Simulation summary

With r2SCAN + spin-orbit coupling, we obtain for holes in Cs₂Te₂ [Pbam, No. 55] (remark: The undoped crystal's own electrons and holes change the coefficient by 10 μV/K or more up to 10¹⁸ per cm³ at 900 K, and the second set's often at heavier doping and lower temperature too. Those values hang on the gap, and on giving electrons and holes the same relaxation time. r2SCAN usually makes a gap too narrow. HSE06 gives these bands a gap of 1.74 eV) a (S²σ/τ)_max at T = 300 K subject to abs(S) ≥ 100 μV/K of 5.4 ×10¹⁰ W/(m K² s).